DFT results

Sc₂SeS₂ in Immm, Se interstitial by DD-RSH-CAM (remark: further charges may be stable) => transition level ε(0/-1) measured from the VBM 2.25 eV, transition level ε(0/-1) measured down from the CBM 0.20 eV, transition level ε(-1/-2) measured from the VBM 2.38 eV, transition level ε(-1/-2) measured down from the CBM 0.07 eV
o-Zr₃N₄, V_N migration, ion charge: -3, path: the easiest by HSE06 on a learned potential's paths => migration barrier Em 1.56 eV
Sr₆ThO₈ in Fm3̄m by DFT-r2SCAN => calculated band gap Eg 4.05 eV
Ba₂Bi in I4/mmm, (101)-oriented surface, terminated by half a layer of Ba over Ba and Bi by r2SCAN+rVV10 => change in distance of the outermost Ba atoms from the slab midplane on relaxation 0.38 angstrom
Sc₂InAl in Cmmm by DFT-r2SCAN => principal component of the electric field gradient at the scandium site 0.79 ×10²¹ V/m², quadrupole asymmetry parameter for scandium 0.14, magnitude of CQ(Sc) 4.18 MHz, highest nuclear quadrupole resonance frequency of scandium 0.895 MHz, principal component of the electric field gradient at the indium site -12.6 ×10²¹ V/m², quadrupole asymmetry parameter for indium 0.21
CuSiSO2 in Pmc21, at 4 GPa by r2SCAN+rVV10 => volume per atom 12.9 Å^3/atom
SrAu₂S₂ in I4₁/amd, Au on the Sr site by DD-RSH-CAM => transition level ε(+1/-1) measured from the VBM 0.92 eV, transition level ε(+1/-1) measured down from the CBM 2.04 eV
ZnMnTi2O6 in R3 by r2SCAN+U shifted to the HSE06 gap => E_onset (direct absorption, α = 1/μm) 3.43 eV, calculated absorption threshold measured from the band-gap energy 0.03 eV, E_onset (direct absorption, α = 10/μm) 3.65 eV, linear absorption coefficient (direct transitions, 589 nm) 0.00 per μm, photovoltaic efficiency limit of a 0.5 μm film from direct optical transitions 1.5 %
HfSn₃Zr₄N₂ in Fmmm by DFT-r2SCAN => volume per atom 19.5 Å^3/atom
rock-salt MgO, Co on the Mg site by r2SCAN with HSE06 band edges => transition level ε(+2/+1) measured from the VBM 0.82 eV, transition level ε(+2/+1) measured down from the CBM 5.72 eV, transition level ε(+1/0) measured from the VBM 2.41 eV, transition level ε(+1/0) measured down from the CBM 4.13 eV, transition level ε(0/-1) measured from the VBM 4.91 eV, transition level ε(0/-1) measured down from the CBM 1.63 eV
ScHfFeRh in P4mm by DFT-r2SCAN => minimum hafnium–iron bond distance d_min 2.67 angstrom, minimum scandium–iron bond distance d_min 2.76 angstrom, minimum hafnium–rhodium bond distance d_min 2.79 angstrom
La₃Y₅O₁₂ in P1 by DFT-r2SCAN => ∂Eg/∂p 9.4 meV/GPa, calculated volumetric deformation potential of the energy gap -1.26 eV, calculated logarithmic volume derivative of the minimum direct bandgap -2.39 eV, B 134 GPa
C₄H₆CuN₆Na₂O₄ in P2/c by r2SCAN+rVV10 => magnitude of CQ(Cu) 42.3 MHz, highest nuclear quadrupole resonance frequency of copper 21.2 MHz
LaSnF₇ in P2₁ by DFT-r2SCAN => frequency of the highest polar LO mode 629 cm^-1
MnCrTi(PO₄)₃ in R3c by r2SCAN+U => basal-plane hole effective mass 5.4 m₀, c-axis hole effective mass 7.7 m₀
PtN₂ in Pa3̄, uniaxially strained by +0.5% along [001] by DFT-r2SCAN => volume per atom 9.4 Å^3/atom